{"compound": "trigonal Mo2Nb2CN3", "space_group": "#156", "method": "PBEsol+DMFT", "Sommerfeld coefficient γ [mJ/(mol K²)]": 5.752}
{"compound": "orthorhombic Co-Ni-Ru compound CoNi4Ru3", "space_group": "#35", "method": "PBEsol+DMFT", "Sommerfeld coefficient γ [mJ/(mol K²)]": 43.160}
{"compound": "cubic molybdenum zinc oxide Mo2ZnO4", "space_group": "#227", "system": "ε_[110] = -1.5%, uniaxial", "method": "PBEsol+DMFT", "remark": "doubtful: the k-mesh, or the interpolation on it, may be too coarse", "Sommerfeld coefficient γ [mJ/(mol K²)]": 6.622}
{"compound": "cubic Mg-Hf-Ni-Zn compound MgHfNiZn", "space_group": "#216", "method": "PBEsol+DMFT", "Sommerfeld coefficient γ [mJ/(mol K²)]": 5.944}
{"compound": "monoclinic Ru-Co-Ni compound Ru3Co5Ni2", "space_group": "#8", "method": "PBEsol+DMFT", "Sommerfeld coefficient γ [mJ/(mol K²)]": 88.13}
{"compound": "orthorhombic calcium nickel phosphide CaNi2P4", "space_group": "#70", "method": "PBEsol+DMFT", "Sommerfeld coefficient γ [mJ/(mol K²)]": 6.601}
{"compound": "tetragonal Ti-Zr compound TiZr2", "space_group": "#139", "method": "PBEsol+DMFT", "Sommerfeld coefficient γ [mJ/(mol K²)]": 11.271}
{"compound": "orthorhombic Ba-Pt-Pd-Sn compound Ba2PtPdSn4", "space_group": "#38", "method": "PBEsol+DMFT", "Sommerfeld coefficient γ [mJ/(mol K²)]": 6.208}
{"compound": "Mn3O", "space_group": "P6322", "system": "on the lattice of Mn3N", "method": "PBEsol+DMFT", "Sommerfeld coefficient γ [mJ/(mol K²)]": 72.96}
{"compound": "Sc4CoCu3", "space_group": "P4/mmm", "system": "-1.2% biaxial strain in the (001) plane", "method": "PBEsol+DMFT", "Sommerfeld coefficient γ [mJ/(mol K²)]": 17.968}
{"compound": "trigonal MoTi2S4Se2", "space_group": "#156", "method": "PBEsol+DMFT", "Sommerfeld coefficient γ [mJ/(mol K²)]": 3.150}
{"compound": "monoclinic Ti-Pt-Zn compound TiPt2Zn2", "space_group": "#12", "method": "PBEsol+DMFT", "Sommerfeld coefficient γ [mJ/(mol K²)]": 7.805}
{"compound": "trigonal V-W-Al compound VWAl", "space_group": "#156", "method": "PBEsol+DMFT", "Sommerfeld coefficient γ [mJ/(mol K²)]": 3.036}
{"compound": "tetragonal Ti-Nb-Mo-Al compound TiNbMoAl", "space_group": "#99", "system": "[001], [110] shear strain component = +5.4%", "method": "PBEsol+DMFT", "Sommerfeld coefficient γ [mJ/(mol K²)]": 4.708}
{"compound": "Co4Pt5Ni4", "space_group": "I4/m", "method": "PBEsol+DMFT", "Sommerfeld coefficient γ [mJ/(mol K²)]": 215.9}
{"compound": "cubic titanium cobalt silicide TiCo2Si", "space_group": "#225", "system": "(110) face, 4.0 Å slab", "method": "PBEsol+DMFT", "Sommerfeld coefficient γ [mJ/(mol K²)]": 12.100}
{"compound": "Ta2VFe", "space_group": "Fm-3m", "method": "PBEsol+DMFT", "Sommerfeld coefficient γ [mJ/(mol K²)]": 10.108}
{"compound": "monoclinic Co-Cu-Al compound Co2CuAl4", "space_group": "#12", "method": "PBEsol+DMFT", "Sommerfeld coefficient γ [mJ/(mol K²)]": 19.355}
{"compound": "tetragonal Hf-Ti-Rh compound Hf2TiRh", "space_group": "#123", "method": "PBEsol+DMFT", "Sommerfeld coefficient γ [mJ/(mol K²)]": 15.304}
{"compound": "FeCdSi5", "space_group": "Ama2", "method": "PBEsol+DMFT", "Sommerfeld coefficient γ [mJ/(mol K²)]": 7.798}
{"compound": "Ni2Co4Al3", "space_group": "P-3m1", "method": "PBEsol+DMFT", "Sommerfeld coefficient γ [mJ/(mol K²)]": 82.197}
{"compound": "C15 NbCo2", "space_group": "Fd-3m", "method": "PBEsol+DMFT", "Sommerfeld coefficient γ [mJ/(mol K²)]": 14.646, "measured": "Sommerfeld coefficient = 18.9 mJ/(mol K²) (MgCu2 type)"}
{"compound": "orthorhombic lanthanum cobalt silver silicide LaCoAgSi2", "space_group": "#22", "method": "PBEsol+DMFT", "Sommerfeld coefficient γ [mJ/(mol K²)]": 22.400}
{"compound": "Nb", "space_group": "Im-3m", "method": "PBEsol+DMFT", "Sommerfeld coefficient γ [mJ/(mol K²)]": 3.867, "measured": "Sommerfeld coefficient = 7.79 mJ/(mol K²) (bcc)"}